{"formula": "Ba3Sr2", "sg": "P21/m", "xc": "DFT (r2SCAN)", "cell volume [Å³]": 633.1, "number of formula units Z": 2}
{"formula": "HfTi2Mo", "sg": "P4/mmm", "xc": "DFT (r2SCAN)", "unit-cell volume [Å³]": 71.16, "number of atoms in the cell": 4, "volume per atom [Å³]": 17.79}
{"formula": "MgSrF2", "sg": "R-3m", "xc": "r2SCAN+rVV10", "unit cell volume (hexagonal axes) [Å³]": 225.1, "number of atoms in the cell": 12}
{"formula": "CuFeMo2O8", "sg": "C2/c", "xc": "r2SCAN+U", "unit cell volume [Å³]": 672.5, "number of atoms in the cell": 48}